α-lithium aluminium oxide (R3̄m, No. 166), +1.6% (112̄0) biaxial strain / GW (G0W0 from PBE) / calculated Eg: 8.9 eV
L12 TiPd3 (Pm-3m) / PET-OMat-S (machine-learned potential) / lowest ω_opt(Γ) (< 0 if imaginary): 127.0 cm⁻¹
NbMo₃ (P4/mmm, No. 123) / GGA-PBE / volume per atom: 16 A^3/atom
SmInSe₂ (R3̄m, No. 166), temperature: 300, carriers: holes, doping: 19 / r²SCAN / hole mobility μh at 300 K along the second-highest-mobility axis (AMSET): 73 cm²/(V s) / AMSET electrical conductivity at 300 K for a hole concentration of 10¹⁹ cm⁻³: 346 S/cm / valence-band deformation potential: 4.3 eV
UTa2Nb2 (R-3m) / r²SCAN / net spin moment: 0.3 μB per atom
ZrMoP (P6̄2m, No. 189) / GGA-PBE / net spin moment: 0.0 μB per atom
TiAl3-type TlPd₃ (I4/mmm, No. 139) / PET-OMAD-S (machine-learned potential) / stiffness matrix element C44: 72.38 GPa / Poisson's ratio νH in the Hill approximation: 0.367 / longitudinal acoustic velocity (polycrystalline average): 3.991 km s⁻¹ / speed of sound (shear waves, polycrystal): 1.827 km s⁻¹ / Debye temperature derived from elastic moduli: 242.8 K
cupric metaphosphate (I4₁22, No. 98) / GGA-PBEsol (remark: the magnetic order is undecided) / net spin moment: 0.0 μB per atom
BaGaSnH (P3m1) / r²SCAN+rVV10 / ΔEf: -0.6 eV atom⁻¹
SbCO₂I₃ (P4/mmm, No. 123) / r²SCAN+rVV10 / net spin moment: 0.0 μB per atom
sodium orthophosphate (P4̄3n, No. 218) / HSE06 / calculated minimum direct band gap: 5.68 eV
NaCuS (P4/nmm, No. 129) / GGA-PBE / volume per atom: 17 A^3/atom
Rb₂NiAs₂ (I4/m, No. 87) / r²SCAN / D_calc: 3.75 g/cc / E_coh: 2.78 eV atom⁻¹
In₂TiBr₆ (P4/mnc, No. 128), gap: HSE06, wavelength: 589, thickness: 500 / r²SCAN+rVV10 with independent particles and HSE06's gap, at long wavelengths / static refractive index in the independent-particle approximation: 2.49 / long-wavelength birefringence in the independent-particle approximation: 0.010
Fe3O4 (I41/amd), transition: Curie / r²SCAN+U fit to orders, Monte Carlo / Curie temperature TC by total-energy mapping: 315 K; vs measured: Fe3O4 (magnetite): Curie temperature = 585 °C (endothermic peak under nitrogen, DTA)
Sr₂MnHfO₆ (I4/m, No. 87) / r²SCAN+U / D_calc: 6.83 g/cc / formation energy ΔEcp relative to the most competing phases: -2 meV per atom